Crystal  Space group  Functional  Result
Sc₂MnNi₉  P4/mmm  DFT (r2SCAN)  NN Mn–Ni separation 2.50 Å; Ni–Ni nearest-neighbor distance 2.50 Å; NN Sc–Ni separation 2.57 Å
Li2CeMgSe4  P2/m  DFT (r2SCAN)  NN Li–Se separation 2.76 Å; NN Mg–Se separation 2.78 Å; NN Ce–Se separation 2.80 Å
Na₂BiMoF₈  P2/m  r2SCAN+U  NN Mo–F separation 2.05 Å; NN Na–F separation 2.28 Å; NN Bi–F separation 2.31 Å
AgIr₄Te₈  F4̄3m  r2SCAN+rVV10  NN Ir–Te separation 2.65 Å; NN Ag–Te separation 2.69 Å
Sc₄C₂SbTe  P6̄m2  DFT (r2SCAN)  NN Sc–C separation 2.33 Å; NN Sc–Te separation 2.97 Å; NN Sc–Sb separation 3.06 Å
Ba₃LaTe₄  Cmmm  r2SCAN+rVV10  NN La–Te separation 3.30 Å; NN Ba–Te separation 3.43 Å
C₅H₆N₂OSe  P2₁/c  r2SCAN+rVV10  NN H–N separation 1.03 Å; NN C–H separation 1.08 Å; NN C–O separation 1.24 Å; NN C–N separation 1.35 Å; C–C nearest-neighbor distance 1.36 Å; NN C–Se separation 1.83 Å
Sc5Ni4Ir  P4/mmm  DFT (r2SCAN)  NN Sc–Ni separation 2.73 Å; NN Sc–Ir separation 2.77 Å
Cs₂Pd₂RhS₄  Fmmm  r2SCAN+rVV10  NN Rh–S separation 2.34 Å; NN Pd–S separation 2.36 Å; NN Cs–S separation 3.54 Å
CaAg8Ga4  I4/mmm  DFT (r2SCAN)  Ga–Ga nearest-neighbor distance 2.65 Å; NN Ag–Ga separation 2.70 Å; Ag–Ag nearest-neighbor distance 2.83 Å; NN Ca–Ag separation 3.26 Å
CaEu2OsO6  P21/c  DFT (r2SCAN)  NN Os–O separation 1.97 Å; NN Ca–O separation 2.27 Å; NN Eu–O separation 2.36 Å
Ti₆TaAl₅  Cmmm  DFT (r2SCAN)  NN Ti–Al separation 2.67 Å; NN Ti–Ta separation 2.76 Å
KReO₂F₄  P4̄2₁m  r2SCAN+rVV10  NN Re–O separation 1.68 Å; NN Re–F separation 1.87 Å; NN K–F separation 2.55 Å
La₄Os₆O₁₉  I23  DFT (r2SCAN)  NN Os–O separation 1.96 Å; NN La–O separation 2.50 Å
Sr₂YPt₄In₃  P4̄m2  DFT (r2SCAN)  NN Pt–In separation 2.68 Å; NN Y–Pt separation 2.82 Å; NN Sr–Pt separation 3.43 Å
SrCaPdZn  R3m  r2SCAN+rVV10  NN Pd–Zn separation 2.51 Å; NN Ca–Zn separation 3.09 Å; NN Sr–Pd separation 3.26 Å
Tl2ReO2F4  C2/m  r2SCAN+rVV10  NN Re–O separation 1.77 Å; NN Re–F separation 1.95 Å; NN Tl–O separation 2.84 Å
Mg₅Pd₆As  Cmmm  DFT (r2SCAN)  NN Pd–As separation 2.67 Å; NN Mg–Pd separation 2.71 Å
YRuRhGe₂  I4̄m2  DFT (r2SCAN)  NN Rh–Ge separation 2.43 Å; NN Ru–Ge separation 2.43 Å; NN Y–Ge separation 3.21 Å
Y₃ScAg₂  P4/mmm  DFT (r2SCAN)  NN Y–Ag separation 3.11 Å; NN Y–Sc separation 3.47 Å
RbSr₂BiO₅  Immm  DFT (r2SCAN)  NN Bi–O separation 2.10 Å; NN Sr–O separation 2.42 Å; NN Rb–O separation 3.16 Å
TaCo2Zn  Fm-3m  DFT (r2SCAN)  NN Co–Zn separation 2.56 Å; NN Ta–Co separation 2.56 Å
KInP₂S₇  C2  r2SCAN+rVV10  NN P–S separation 2.01 Å; NN In–S separation 2.60 Å; NN K–S separation 3.36 Å
Y₂Ag₃Au₂  Cmmm  DFT (r2SCAN)  Ag–Ag nearest-neighbor distance 2.69 Å; Au–Au nearest-neighbor distance 2.74 Å; NN Y–Au separation 2.93 Å
pseudo-hollandite TlCr₅Se₈  -  DFT (r2SCAN)  NN Cr–Se separation 2.49 Å; NN Tl–Se separation 3.47 Å
CrFe6Ge  P4/mmm  DFT (r2SCAN)  NN Cr–Fe separation 2.49 Å; Fe–Fe nearest-neighbor distance 2.49 Å; NN Fe–Ge separation 2.50 Å
ZnAlF₆  R3̄  DFT (r2SCAN)  NN Al–F separation 1.80 Å; NN Zn–F separation 1.95 Å
Na₂Zn₃SnP₄  Cm  DFT (r2SCAN)  NN Zn–P separation 2.28 Å; NN Sn–P separation 2.50 Å; NN Na–P separation 2.96 Å
Ca2Au4Al3Ge  P-4m2  DFT (r2SCAN)  NN Au–Al separation 2.50 Å; NN Au–Ge separation 2.63 Å; NN Ca–Au separation 3.30 Å
Rb3Li2ScF9  P-3m1  DFT (r2SCAN)  NN Li–F separation 2.02 Å; NN Sc–F separation 2.02 Å; NN Rb–F separation 2.87 Å
CaIr₂Al₃  Cmcm  DFT (r2SCAN)  NN Ir–Al separation 2.47 Å; NN Ca–Al separation 3.15 Å
Ba₃MgRu₂O₉  P3̄m1  DFT (r2SCAN)  NN Ru–O separation 1.91 Å; NN Mg–O separation 2.10 Å; NN Ba–O separation 2.84 Å